Simulation summary

r2SCAN gives monoclinic CuSnO(AsO₄) (C2/c, no. 15) a unit cell volume of 422.7 Å³, a number of atoms in the cell of 32 and a volume per atom of 13.21 Å³.